DFT results

LiPt2CdH (P4/mmm) / r2SCAN / Drude plasma energy ħΩ_p: 6.69 eV / rms electron group velocity at E_F: 10.5 ×10⁵ m/s / ρ·λ: 11.9 ×10⁻¹⁶ Ω m² / smallest intraband plasma frequency: 6.68 eV / largest intraband plasma frequency: 6.69 eV / ρλ product along the best axis: 11.9 ×10⁻¹⁶ Ω m²
Ni₈Ge₂Sb (#12) / r2SCAN / ε_2^inter(0.5 eV): 57 / ε_2^inter(0.75 eV): 48 / ε_2^inter(1 eV): 35 / ε_2^inter(1.25 eV): 25 / ε_2^inter(1.5 eV): 21 / ε_2^inter(2 eV): 15
CaLa₂Rh₄Sn₃ (#115) / r2SCAN / unscreened free-electron (Drude) plasma energy: 3.03 eV / minimum unscreened plasma energy over polarizations: 2.56 eV / lowest plasmon energy: 13.08 eV / solar absorptivity of the opaque material: 47 % / daylight transmission at 10 nm thickness: 23 % / hyperbolic window width: 0.00 eV
Ga₃AsTe₃ (#8) / r2SCAN+rVV10 / ε_2^inter(3 eV): 9.5 / ε_2^inter(5 eV): 12
Ti₂PtAl₃ (#166) / TASK / electronic density of states near the Fermi level (within about 0.2 eV): 0.740 states/eV per atom
Cs2RbPbF6 (R-3m) / r2SCAN / number of 5p electrons per cesium atom in filled states: 5.9 / centroid of the occupied Cs 5p PDOS (E_VBM = 0): -6.94 eV / number of 4p electrons per rubidium atom in filled states: 6.0 / centroid of the occupied Rb 4p PDOS (E_VBM = 0): -9.22 eV / number of 6s electrons per lead atom in filled states: 1.3 / centroid of the occupied Pb 6s PDOS (E_VBM = 0): -5.87 eV
Se-Ge glass (43 at.% Ge, balance Se) / r2SCAN with HSE06's shift (remark: a learned potential made the glass) / refractive index at 1550 nm: 3.022
TiIrZn₂ (#216), Nb-for-Ti substitution, 1 in 8 / r2SCAN / ΔE_sub: 0.59 eV
Sc2Ir5GeB2 (P4/mbm) / r2SCAN / ε_2^inter(3 eV): 17 / ε_2^inter(5 eV): 13
C₈H₉NO₂S (#2) / HSE06 / calculated direct band gap: 4.23 eV / calculated energy gap including spin-orbit interaction: 4.20 eV
C₁₁H₁₆O₅ (#2) / r2SCAN+rVV10 / energy above the hull (EAH): 122 meV per atom / E_coh: 4.70 eV per atom / mass per unit volume: 1.44 g/cc
Na₂Sn(OH)₆ (#148), positive charge carriers (holes) / HSE06 + SOC (remark: The holes are so heavy that they may hop rather than move in bands, which the calculation assumes) / (PF/τ)_max (300 K): 14 ×10¹⁰ W/(m K² s) / (PF/τ)_max (600 K): 13 ×10¹⁰ W/(m K² s) / (PF/τ)_max (900 K): 15 ×10¹⁰ W/(m K² s)